## K2CuNbS4 (space group Fddd)
r²SCAN+rVV10 results
D_calc: 2.94 g/cc
signed distance to the hull of all other phases (positive above): -5 meV atom⁻¹
energy of cohesion: 4.36 eV/atom

## KNaCrN₂ (space group P1̄)
DFT-r2SCAN results
D_calc: 3.15 g/cc
signed distance to the hull of all other phases (positive above): 20 meV atom⁻¹
energy of cohesion: 3.46 eV/atom

## YHg (space group Pm3̄m)
DFT-r2SCAN results
D_calc: 9.45 g/cc
energy of cohesion: 2.88 eV/atom
D(E_F): 0.67 per eV per atom

## Ba₂SrNbO₅(OH) (space group P1)
DFT-r2SCAN results
D_calc: 5.46 g/cc
signed distance to the hull of all other phases (positive above): 27 meV atom⁻¹
energy of cohesion: 5.74 eV/atom

## LuPdB (space group P6₃/mmc)
DFT-r2SCAN results
D_calc: 10.22 g/cc
signed distance to the hull of all other phases (positive above): 392 meV atom⁻¹
energy of cohesion: 5.34 eV/atom
D(E_F): 0.73 per eV per atom

## YTe2Se (space group Cmcm)
r²SCAN+rVV10 results
D_calc: 6.31 g/cc
signed distance to the hull of all other phases (positive above): 28 meV atom⁻¹
energy of cohesion: 4.26 eV/atom
D(E_F): 0.15 per eV per atom

## InB₃N₄ (space group P4̄3m)
DFT-PBEsol results
D_calc: 5.284 g/cc
mean nearest-neighbour distance: 1.705 Å
length of lattice vector a: 3.998 Å
average distance d_avg from B to the 4 nearest atoms: 1.667 Å
average distance d_avg from In to the 4 nearest atoms: 1.966 Å

## CsOH (space group Pnma)
r²SCAN+rVV10 results
D_calc: 4.66 g/cc
signed distance to the hull of all other phases (positive above): -154 meV atom⁻¹
energy of cohesion: 3.45 eV/atom

## HoThSbO₂ (space group I4mm)
DFT-r2SCAN results
D_calc: 9.32 g/cc
signed distance to the hull of all other phases (positive above): 14 meV atom⁻¹

## Ba3Hf2Ta2O12 (space group P-4m2)
DFT-r2SCAN results
D_calc: 8.02 g/cc
signed distance to the hull of all other phases (positive above): 16 meV atom⁻¹
energy of cohesion: 7.09 eV/atom

## Mn3F8 (space group P2)
r²SCAN+U results
D_calc: 3.67 g/cc
signed distance to the hull of all other phases (positive above): 23 meV atom⁻¹

## LuBO₃ (space group Cmcm)
DFT-r2SCAN results
D_calc: 6.65 g/cc
signed distance to the hull of all other phases (positive above): 49 meV atom⁻¹
energy of cohesion: 7.09 eV/atom
measured: LuBO3 (phase not stated): density = 6.9 g/cm³

## LuOF (space group P4/nmm)
DFT-PBE results
D_calc: 8.54 g/cc
signed distance to the hull of all other phases (positive above): 100 meV atom⁻¹
energy of cohesion: 6.51 eV/atom

## B₆P (space group R3̄m)
DFT-PBEsol results
D_calc: 2.623 g/cc
mean nearest-neighbour distance: 1.762 Å
length of lattice vector a: 5.971 Å
c-axis length: 11.79 Å
mean P-site bond distance (CN = 3): 1.909 Å
measured: density = 2.597 g/cm³ (boron carbide type, 300 K, X-ray), a = 5.99, c = 11.84 Å (rhombohedral)

## Na₂Th₅(CN₂)₂N₆ (space group P3̄m1)
DFT-r2SCAN results
D_calc: 7.44 g/cc
signed distance to the hull of all other phases (positive above): -41 meV atom⁻¹
energy of cohesion: 6.36 eV/atom

## YThAs₂ (space group R3̄m)
DFT-r2SCAN results
D_calc: 7.54 g/cc
signed distance to the hull of all other phases (positive above): 6 meV atom⁻¹
energy of cohesion: 5.66 eV/atom
D(E_F): 0.37 per eV per atom